{"formula": "BiNa2Cs", "sg": "R-3m, no. 166", "xc": "MS-PBEl", "remark": "doubtful: the gap is so narrow that the bands may be crossed or inverted", "calculated band gap [eV]": 0.08}
{"formula": "CS2 (carbon disulfide)", "sg": "P42/mnm, no. 136", "xc": "DD-r2SCANH", "calculated band gap [eV]": 5.78}
{"formula": "ZnHf2N", "sg": "Cmcm, no. 63", "xc": "DFT (r2SCAN)", "calculated band gap [eV]": 0.00}
{"formula": "Al2NaRbSi2", "sg": "P4mm, no. 99", "xc": "hybrid DFT (HSE06)", "calculated band gap [eV]": 0.00}
{"formula": "LaNaK2F6", "sg": "I4/m, no. 87", "case": "(001) plane strained biaxially by +0.75%", "xc": "DFT (r2SCAN)", "calculated band gap [eV]": 7.04}
{"formula": "CdCu2Br4", "sg": "I-42m, no. 121", "xc": "hybrid DFT (HSE06)", "calculated band gap [eV]": 2.35}
{"formula": "Rb2ZrIBr5", "sg": "I4mm", "xc": "hybrid DFT (HSE06)", "calculated band gap [eV]": 3.21}
{"formula": "NaLiH6PtO6", "sg": "P3, no. 143", "xc": "HSE06+D3", "calculated band gap [eV]": 4.57}
{"formula": "Cu7Ge3", "sg": "C2/m, no. 12", "xc": "DFT (r2SCAN)", "calculated band gap [eV]": 0.00}
{"formula": "Be5Te4Se", "sg": "R3m, no. 160", "xc": "r2SCAN+rVV10", "calculated band gap [eV]": 2.17}
{"formula": "PbCoRh2", "sg": "I4/mmm, no. 139", "xc": "hybrid DFT (HSE06)", "calculated band gap [eV]": 0.00}
{"formula": "MgEuSi", "sg": "Pnma, no. 62", "xc": "hybrid DFT (HSE06)", "calculated band gap [eV]": 0.00}
{"formula": "RhBaSb", "sg": "P21/c, no. 14", "xc": "r2SCAN+rVV10", "calculated band gap [eV]": 0.00}
{"formula": "Zr2Zn", "sg": "I4/mmm", "xc": "WC", "calculated band gap [eV]": 0.00}
{"formula": "PbCa2Br6", "sg": "C2/m, no. 12", "xc": "hybrid DFT (HSE06)", "calculated band gap [eV]": 4.29}
{"formula": "Ga2O3 (gallium oxide)", "sg": "Pnma, no. 62", "xc": "DFT (PBEsol)", "remark": "doubtful: the cells may differ in a second way, such as a distortion that only some of them made, so their differences needn't come from the stated change", "calculated band gap [eV]": 1.53, "experiment": "Ga2O3 (C2/m): band gap 4.8 eV (approximate)"}
{"formula": "LaTeF", "sg": "P63/mmc, no. 194", "xc": "DFT (PBEsol)", "calculated band gap [eV]": 0.75}
{"formula": "NpCuTlSe3", "sg": "Cmcm, no. 63", "xc": "hybrid DFT (HSE06)", "calculated band gap [eV]": 1.42}
{"formula": "NaPdNp2S4", "sg": "Cmcm", "xc": "DFT (r2SCAN)", "calculated band gap [eV]": 0.00}
{"formula": "La8CoNi2", "sg": "C2/m", "xc": "DFT (r2SCAN)", "calculated band gap [eV]": 0.00}
{"formula": "C4H8CuN2O4", "sg": "P21/c, no. 14", "xc": "r2SCAN+rVV10", "calculated band gap [eV]": 1.73}
{"formula": "BeO (beryllium oxide)", "sg": "P63/m, no. 176", "case": "at a pressure of 6 GPa", "xc": "LDA (VWN)", "calculated band gap [eV]": 6.48, "experiment": "BeO (P63mc) at ambient pressure: band gap 10.59 eV (ground-state structure, not zinc-blende)"}
{"formula": "Ag2TeI4", "sg": "I4/m, no. 87", "xc": "hybrid DFT (HSE06)", "calculated band gap [eV]": 2.31}
{"formula": "GaCuRh2Sc4", "sg": "R-3m, no. 166", "xc": "DFT (r2SCAN)", "calculated band gap [eV]": 0.00}